orthorhombic SrNbO₃ by DFT (r2SCAN) → cell volume V 261.6 Å³, number of formula units Z 4